- Ge3Si (space group P-4m2): PET-MAD-S 1.6 (machine-learned potential) cell volume V (4 atoms) 88.51 Å³, volume per atom 22.13 Å³
- La3Ge (space group P42/n): DFT (PBEsol) cell volume V (Z = 8) 949.4 Å³, volume per atom 29.67 Å³